Simulation summary

## Hg3Se2Cl2 in I213, V_Cl defect
HSE results
transition level above valence band (+1/-1): 2.30 eV
transition level below conduction band (+1/-1): 0.58 eV

## CuMnScSe3 in P21/m
r²SCAN results
field gradient Vzz (Cu): 1.53 ×10²¹ V/m²
field gradient's asymmetry (Cu): 0.03
quadrupole coupling size (Cu): 8.12 MHz
highest NQR line (Cu): 4.06 MHz
field gradient Vzz (Mn): -1.90 ×10²¹ V/m²
field gradient's asymmetry (Mn): 0.98